Computed values

ScPt$_{2}$ (#71) by r²SCAN -> net moment 0.00 μB/formula unit
rock-salt CrN (#225) by PBEsol (remark: not the ground state) -> magnetic moment 1.88 μB per formula unit
Fe$_{2}$PtPd (#47) by PBEsol (remark: another spin order may be lower) -> total magnetic moment per formula unit 6.57 μB
Fe$_{3}$Sn (#194) by HSE06 -> magnetic moment 8.38 μB per formula unit
UTiO$_{4}$ (#15) by r²SCAN -> total spin moment per formula unit 0.00 μB
titanium aluminum oxide (TiAlO₃) (Pnma) by SOGGA (remark: other calculations of this phase find no net moment) -> magnetic moment per formula unit 1.00 μB
rock-salt CeS by revPBE+D3 -> total spin moment 0.00 μB per formula unit
Tl$_{4}$SnI$_{6}$ (#55) by r2SCAN+rVV10 -> magnetic moment 0.00 μB/formula unit
FeVWO7 (P-1) by r2SCAN+U -> net moment per formula unit 0.00 μB
Ba(OH)F·2H$_{2}$O (#129) by r2SCAN+rVV10 -> magnetic moment 0.00 μB/formula unit
CrCl$_{3}$ (#12) by r2SCAN0 -> total spin moment 3.0 μB per formula unit
Cs2NiSb2 (Cmcm) by r2SCAN+rVV10 (remark: the magnetic order is undecided) -> magnetic moment 0.00 μB per formula unit
BaMn$_{3}$O$_{6}$ (#14) by r²SCAN -> total spin moment 0.00 μB/formula unit
LiNi2O4 (Imma) by r2SCAN+U -> M$_{tot}$ per f.u. 1.00 Bohr magnetons
YPt2Sn (P63/mmc) by r2SCAN+rVV10 -> total spin moment 0.00 μB/formula unit
CaVF$_{5}$ (#15) by PBE+U -> magnetic moment per formula unit 0.00 μB